Simulation summary

When monoclinic GeAsP [C2, No. 5] is calculated with r2SCAN+rVV10 and r2SCAN (remark: signs depend on the cell's orientation), the piezoelectric stress coefficient e34 is 0.01 C m⁻² and the piezoelectric stress coefficient e36 is -0.01 C m⁻². When monoclinic Li₄MnW₃O₁₂ [P2, No. 3] is calculated with r2SCAN+U, the E_above_hull is 60 meV per atom and the density is 6.21 g/cc. We ran rev-vdW-DF2 on trigonal HfMn₃Ga₈ [P3m1, No. 156] and found that its D(E) averaged from about 0.4 eV below to about 0.4 eV above EF is 0.500 states/eV per atom, its spin polarisation in the vicinity of the Fermi level is -8.42 % and its largest single-site spin moment (m_max) is 3.486 μ_B. We ran evGW@r2SCAN on triclinic C₁₂H₁₄Cl₂N₂O₈ [P1̄, No. 2] and found that its computed energy band gap is 7.16 eV. We ran r2SCAN on Sr3Au2Al9 [Immm] and found that its nearest-neighbour bond length d(Au–Al) is 2.60 Å, its smallest aluminum–aluminum separation d_min is 2.75 Å and its nearest-neighbour bond length d(Sr–Al) is 3.23 Å. When orthorhombic CaRhGe₃ [Cmmm, No. 65] is calculated with r2SCAN, the computed energy band gap is 0.00 eV. We ran r2SCAN on monoclinic CaAgSn₃ [Cm, No. 8] and found that its ρλ product along the least favorable axis is 92.5 ×10⁻¹⁶ Ω m². We ran r2SCAN+U on CrMoO3 [R-3] and found that its mn* parallel to the (001) plane is 5.1 m_0 and its electron effective mass along the c axis is 3.1 m_0. We ran r2SCAN on tetragonal AgAuBi [P4/nmm, No. 129] and found that its spectral reflectance R(λ) at 450 nm is 70 %, its spectral reflectance R(λ) at 550 nm is 71 %, its spectral reflectance R(λ) at 633 nm is 77 % and its spectral reflectance R(λ) at 650 nm is 79 %. When hexagonal Cu₁₃Be₃Ge₂ [P6̄m2, No. 187] is calculated with r2SCAN, the V/N is 11.3 A^3/atom. When rhombohedral Ti₃WC₄ [R3̄m, No. 166] is calculated with r2SCAN, the average Bader volume of Ti is 7.8 Å³, the average Bader volume of W is 11.0 Å³ and the average Bader volume of C is 11.8 Å³. We ran HSE06 on a fluorine–carbon defect pair (F_O–C_Al) in alpha-Al₂O₃ (remark: C_Al–F_O can rearrange into a lower defect) and found that its (3+/2+) triple donor level above the valence band is 0.23 eV, its (3+/2+) triple donor level below the conduction band is 7.87 eV, its (2+/+) double donor level above the valence band is 4.38 eV, its (2+/+) double donor level below the conduction band is 3.73 eV, its (+/0) donor level above the valence band is 4.72 eV and its (+/0) donor level below the conduction band is 3.38 eV. We ran r2SCAN+rVV10 with HSE06 band edges on substitutional iron on the tin site in 2H-SnS₂ (remark: further charges may be stable) and found that its (4+/0) transition level above the valence band is 0.67 eV, its (4+/0) transition level below the conduction band is 1.65 eV, its (0/-) acceptor level above the valence band is 1.43 eV and its (0/-) acceptor level below the conduction band is 0.89 eV. We ran r2SCAN + SOC on monoclinic Ag₂HgGeS₄ [Pc, No. 7] (remark: The undoped crystal's own electrons and holes change the coefficient by 10 μV/K or more up to 10¹⁹ per cm³ at 900 K, and the second set's often at heavier doping and lower temperature too. Those values hang on the gap, and on giving electrons and holes the same relaxation time. r2SCAN usually makes a gap too narrow. HSE06 gives these bands a gap of 1.54 eV) and found that its intrinsic electrical conductivity divided by the relaxation time at 600 K is 0.0013 ×10¹⁸ per Ω m s and its intrinsic electrical conductivity divided by the relaxation time at 900 K is 0.040 ×10¹⁸ per Ω m s. We ran r2SCAN on monoclinic BaCeTcN₄ [P2₁/m, No. 11] and found that its electron effective mass along the c axis is 1.2 m_0, its me*[010] is 2.0 m_0 and its effective electron mass along a* is 5.0 m_0. When tetragonal LaFeGa₅ [P4/mmm, No. 123] (using the ScFeGa₅ cell parameters) is calculated with TM, the D(E) averaged from about 0.2 eV below to about 0.2 eV above EF is 0.440 states/eV per atom. When substitutional carbon on the oxygen site in trigonal InSiO₃ [P3̄1m, No. 162] (optimal growth conditions for forming the defect) is calculated with r2SCAN with HSE06 band edges, the formation energy at the VBM for charge state -2 is 11.03 eV. When hexagonal TaGe₂ (0001) [P6₂22, No. 180] is calculated with r2SCAN, the E_surf is 1.85 J/m2. We ran HSE06 on substitutional rhodium on the germanium site in amorphous O₆₆.₆₇Ge₃₃.₃₃ (mean of the individual site values) (remark: this method missed its lab check; a learned potential made the glass) and found that its vertical charge transition level above the VBM, charge +1 to 0 is 2.96 eV, its +1 → 0 charge transition level below the conduction band bottom, atoms fixed in the relaxed structure of charge state +1 is 2.26 eV, its vertical charge transition level above the VBM, charge 0 to +1 is 0.38 eV, its 0 → +1 charge transition level below the conduction band bottom, atoms fixed in the relaxed structure of charge state 0 is 4.85 eV, its vertical charge transition level above the VBM, charge 0 to -1 is 4.45 eV and its 0 → -1 charge transition level below the conduction band bottom, atoms fixed in the relaxed structure of charge state 0 is 0.78 eV. We ran r2SCAN on the neutral copper vacancy in tetragonal LaCuZnGa₂ [I4̄m2, No. 119] (25-atom supercell, referenced to the pure elements) and found that its ΔEf is 0.99 eV. We ran r2SCAN on ZrTi2Pd [P4/mmm] and found that its ρλ product along the least favorable axis is 16.8 ×10⁻¹⁶ Ω m². When rhombohedral Sc₂HfFe₉ [R3̄m, No. 166] is calculated with r2SCAN, the μ0M is 1.27 T and the spin polarization of the density of states at the Fermi level is -34 %. When triclinic Mn₃FeIr₂ [P1, No. 1] is calculated with r2SCAN, the V/N is 13.7 A^3/atom. We ran HSE06+BSE on monoclinic CsKI₂O₆ [Pm, No. 6] (+0.75% isotropic strain within the (001) plane) and found that its Eb (lowest direct exciton) is 0.795 eV, its photon energy of the first optically allowed exciton resonance is 3.496 eV and its RI at 589 nm (incl. excitons) is 1.926. When MgTiW(PO4)3 [Cc] is calculated with r2SCAN+U, the RMS atomic displacement (Mg, a axis, 298 K) is 0.078 Å, the √⟨u_b²⟩ of Mg at 298 K is 0.106 Å, the rms thermal displacement of Mg atoms parallel to c at 298 K is 0.091 Å, the RMS atomic displacement (Ti, a axis, 298 K) is 0.067 Å, the √⟨u_b²⟩ of Ti at 298 K is 0.075 Å and the rms thermal displacement of Ti atoms parallel to c at 298 K is 0.070 Å. We ran MGGAC on the (10-10) surface of Ca2Pd6As3 [P-62m] (18.9 Å film) and found that its D(E) averaged from about 0.2 eV below to about 0.2 eV above EF is 0.303 states/eV per atom. We ran r2SCAN-L on tetragonal HfTiAu₂ [P4mm, No. 99] and found that its heat of formation is -0.45 eV per atom. When Sn vacancy in Ba3Sn2O7 [I4/mmm] is calculated with r2SCAN with HSE06 band edges, the (4+/3+) transition level above the valence band is 0.23 eV, the (4+/3+) transition level below the conduction band is 3.31 eV, the (3+/2+) triple donor level above the valence band is 0.86 eV, the (3+/2+) triple donor level below the conduction band is 2.68 eV, the (2+/+) double donor level above the valence band is 0.96 eV and the (2+/+) double donor level below the conduction band is 2.58 eV. When monoclinic La₄Sb₂AsS [P2/m, No. 10] is calculated with r2SCAN+rVV10 (remark: metallic, and in good metals electrons carry most of the heat), the Pugh's ductility index (B/G) is 1.73, the compressional wave velocity is 4.40 km s⁻¹, the speed of sound (transverse waves) is 2.51 km s⁻¹, the vm is 2.79 km s⁻¹, the θD is 265 K and the minimum lattice thermal conductivity is 0.53 W/m·K. We ran r2SCAN on cubic Pt₆Cu₂B [Fm3̄m, No. 225] and found that its L* (CIELAB colour) is 84, its color coordinate a* is 2, its yellowness (b*) is 6 and its C* is 7. We ran r2SCAN on monoclinic W₅Mo₇ [P2/m, No. 10] (remark: doubtful: two programs disagree under PBEsol) and found that its index of refraction n for 589 nm light is 3.828, its absorption index k at 589 nm is 3.744 and its absorption index k at 193 nm is 3.398. When 2H-BaNiO3 [P63/mmc] (+1.5% biaxial strain in the (10-10) plane) is calculated with HSE06+BSE, the photon energy of the first optically allowed exciton resonance is 2.699 eV.